DFT results

Ti2MoRh (space group P4/mmm)
functional: DFT (r2SCAN)
interband ε2 (3 eV): 19
interband ε2 (5 eV): 11